DFT results

compound, space group, theory, result
SrPd3Ge2, Imma, r²SCAN, elastic constant (C11) 190 GPa; elastic constant (C12) 87.2 GPa; elastic constant (C13) 85.5 GPa; elastic constant (C22) 140 GPa; elastic constant (C23) 70.5 GPa; elastic constant (C33) 150 GPa
Sr2Bi2O2Se3, C2/m, r²SCAN, elastic constant (C11) 61.8 GPa; elastic constant (C12) 30.0 GPa; elastic constant (C13) 27.8 GPa; elastic constant (C22) 98.2 GPa; elastic constant (C23) 22.0 GPa; elastic constant (C33) 78.7 GPa
CaTi(BO3)2, R-3, r²SCAN, elastic constant (C11) 306 GPa; elastic constant (C12) 90.0 GPa; elastic constant (C13) 81.1 GPa; elastic constant (C33) 147 GPa; elastic constant (C44) 48.3 GPa; elastic constant (C14) 20.6 GPa
Sr2Mn2O4Se, Pnma, r²SCAN, elastic constant (C44) 20.5 GPa; elastic constant (C55) 44.5 GPa; elastic constant (C66) 28.8 GPa
Y2ZnMnO6, P21/c, r2SCAN+U, elastic constant (C46) 2.5 GPa
Mn3WO6, R3, r2SCAN+U, elastic constant (C11) 244 GPa; elastic constant (C12) 132 GPa; elastic constant (C13) 91.5 GPa; elastic constant (C33) 197 GPa; elastic constant (C44) 47.3 GPa; elastic constant (C14) 14.7 GPa
Sc3Zn2Al4, C2/m, r²SCAN, elastic constant (C44) 79.9 GPa; elastic constant (C55) 60.4 GPa; elastic constant (C66) 77.9 GPa; elastic constant (C15) -13.1 GPa; elastic constant (C25) 1.6 GPa; elastic constant (C35) -20.3 GPa
Ba2ScMg2Bi4, C2/m, r2SCAN+rVV10, elastic constant (C11) 66.1 GPa; elastic constant (C12) 20.3 GPa; elastic constant (C13) 23.2 GPa; elastic constant (C22) 76.3 GPa; elastic constant (C23) 36.3 GPa; elastic constant (C33) 49.1 GPa
C10H18N8NiO2, P-1, r2SCAN+rVV10, elastic constant (C45) -3.2 GPa; elastic constant (C46) -9.4 GPa; elastic constant (C56) 2.8 GPa
TiTaMn4, F-43m, r²SCAN, elastic constant (C11) 253 GPa; elastic constant (C12) 69.4 GPa; elastic constant (C44) 96.7 GPa
HfFe4Sn, F-43m, r²SCAN, elastic constant (C11) 129 GPa; elastic constant (C12) 59.5 GPa; elastic constant (C44) 81.9 GPa
Nb2Co, I4/mcm, r²SCAN, elastic constant (C11) 321 GPa; elastic constant (C12) 164 GPa; elastic constant (C13) 144 GPa; elastic constant (C33) 341 GPa; elastic constant (C44) 70.0 GPa; elastic constant (C66) 36.1 GPa
K2Sn2S5, C2/c, r2SCAN+rVV10, elastic constant (C11) 47.4 GPa; elastic constant (C12) 20.9 GPa; elastic constant (C13) 28.6 GPa; elastic constant (C22) 36.5 GPa; elastic constant (C23) 20.7 GPa; elastic constant (C33) 64.9 GPa
PrAlO3 (praseodymium aluminate), Pm-3m, r²SCAN, elastic constant (C11) 379 GPa; elastic constant (C12) 136 GPa; elastic constant (C44) 177 GPa
Ba3Dy4O9, R32, r²SCAN, elastic constant (C11) 194 GPa; elastic constant (C12) 88.7 GPa; elastic constant (C13) 60.1 GPa; elastic constant (C33) 215 GPa; elastic constant (C44) 40.7 GPa; elastic constant (C14) -4.5 GPa
Ti4Mo, I4/m, r²SCAN, elastic constant (C16) 9.8 GPa